First-principles data

formula & symmetry & functional & result \\
\hline
AsCl$_6$Li & R$\bar{3}$ & PET-MAD-S 1.6+D3(BJ) (machine-learned potential) & softest optical mode frequency at q = 0 (negative if unstable) 88.65 cm-1 \\
RuTa$_2$W & P4/mmm & PBEsol & softest optical mode frequency at q = 0 (negative if unstable) 100.7 cm-1; ab-plane electron-phonon resistivity at 300 K 12.36 μΩ·cm; phonon-induced electrical resistivity in the c direction at 300 K 13.72 μΩ·cm; EPC constant λ 0.220; mean free path l$_e$ of conduction electrons at 300 K 16.94 nm \\